Computed values

## ZrAu (Cmcm)
DFT-HSE06 results
volume of the unit cell (Z = 4): 162.1 Å³
volume per atom: 20.26 Å³

## bismuth dioxide (I4_1/amd)
MACE-MPA-0 (machine-learned potential) results
volume of the unit cell (12 atoms): 215.9 Å³

## C15 Laves phase CeIr2
revTPSS results
volume of the unit cell (24 atoms): 426.7 Å³

## Na2BeS2 (Ibam)
mBEEF results
volume of the unit cell (20 atoms): 361.4 Å³

## Hf3ZrV4C6N2 (Pm)
DFT-PBEsol results
volume of the unit cell: 165.5 Å³
number of formula units Z: 1
volume per atom: 10.34 Å³

## PdZr2Se2S2 (Pm)
DFT-r2SCAN results
volume of the unit cell (7 atoms): 154.6 Å³

## Fe5CoSi2 (P-4m2)
AM05 results
volume of the unit cell (Z = 1): 83.87 Å³

## HgSb4S8 (C2/c)
optB88-vdW results
volume of the unit cell (Z = 8): 2559 Å³